Computed values

We ran DFT-PBEsol on VZn5 (Cmmm) and found that its DOS near EF (about ±0.2 eV) is 0.450 states/eV per atom, its modulus of rigidity (Hill average) is 59.90 GPa, its isotropic Young's modulus in the Voigt–Reuss–Hill (VRH) scheme is 153.7 GPa, its Poisson's ratio νH in the Hill approximation is 0.283, its longitudinal wave velocity of the polycrystalline aggregate is 5.068 km/s and its S-wave velocity of the polycrystalline material is 2.786 km/s.
When Zr2WSi2 (P4/mbm) is calculated with DFT-HSE06, the DOS near EF (about ±0.2 eV) is 0.242 states/eV per atom.
When intermetallic CdZrCu4 (#216) is calculated with DFT-r2SCAN, the DOS near EF (about ±0.2 eV) is 0.210 states/eV per atom.
When intermetallic Ru2PtGa3 (#123) is calculated with DFT-r2SCAN, the DOS near EF (about ±0.2 eV) is 0.407 states/eV per atom.
When iron gallium germanide (Fe2Ga2Ge) (#164) is calculated with DFT-PBEsol (remark: not the ground state), the DOS near EF (about ±0.2 eV) is 1.044 states/eV per atom, the near-EF spin polarization is -64.67 %, the modulus of rigidity (Hill average) is 63.73 GPa, the isotropic Young's modulus in the Voigt–Reuss–Hill (VRH) scheme is 162.4 GPa, the elastic stiffness constant C11 is 190.1 GPa and the elastic stiffness constant C12 is 86.28 GPa.
When the intermetallic Mg2ZrRh(100) surface (#139) (8.6 Å thick) is calculated with DFT-r2SCAN, the DOS near EF (about ±0.2 eV) is 0.726 states/eV per atom.
We ran DFT (LDA) on CGe3Si2 (#119) and found that its DOS near EF (about ±0.2 eV) is 0.039 states/eV per atom.
When ordered Ge0.5Si0.5C (#160) (P = 4.5 GPa) is calculated with r²SCAN+rVV10, the DOS near EF (about ±0.2 eV) is 0.165 states/eV per atom.
When magnesium tantalum carbide (MgTa2C) (#166) is calculated with HSEsol, the DOS near EF (about ±0.2 eV) is 0.261 states/eV per atom and the ⟨vF⟩ is 4.152 10⁵ m/s.
When the intermetallic AuAgSn2(001) surface (#11) (21.1 Å thick) is calculated with r²SCAN+SOC (remark: doubtful), the DOS near EF (about ±0.2 eV) is 0.366 states/eV per atom.
We ran DFT-PBEsol on intermetallic TaRu (#123) (+1% equibiaxial strain in (100)) and found that its DOS near EF (about ±0.2 eV) is 1.007 states/eV per atom, its ⟨vF⟩ is 4.913 10⁵ m/s, its strain energy is 3.285 meV atom⁻¹ and its mean in-plane stress σ∥ (positive = tensile) is 3.818 GPa.
When intermetallic Fe3Co2Pt4 (#12) is calculated with DFT-PBEsol, the DOS near EF (about ±0.2 eV) is 0.827 states/eV per atom, the near-EF spin polarization is -47.97 % and the largest atomic spin magnetic moment is 2.958 μ_B.
When intermetallic ScPtGa (#194) (lattice fixed to that of TiPtGa) is calculated with HISS+SOC, the DOS near EF (about ±0.2 eV) is 0.226 states/eV per atom.
When alpha-Ti (applied [0001]–[11-20] shear of +2.25%) is calculated with DFT-PBEsol (remark: doubtful: the average over energy may be far from the value at the Fermi level itself, and can even change the other way), the DOS near EF (about ±0.2 eV) is 1.137 states/eV per atom.
When intermetallic Hf6CuGa2 (#189) is calculated with WC, the DOS near EF (about ±0.2 eV) is 0.966 states/eV per atom.
We ran DFT-r2SCAN on lanthanum silver silicide (LaAg2Si2) (#139) and found that its DOS near EF (about ±0.2 eV) is 0.247 states/eV per atom, its ħω_p (directional average) is 4.284 eV, its Drude ħω_p (ab-plane component) is 4.356 eV, its c-axis unscreened plasma energy is 4.135 eV, its orientationally averaged ρλ figure of merit is 20.87 10⁻¹⁶ Ω m² and its ρλ figure of merit for basal-plane transport is 21.62 10⁻¹⁶ Ω m².
We ran optB88-vdW on ordered Si0.5Ge0.25Sn0.25 (#156) (P = 1.5 GPa) and found that its DOS near EF (about ±0.2 eV) is 0.126 states/eV per atom.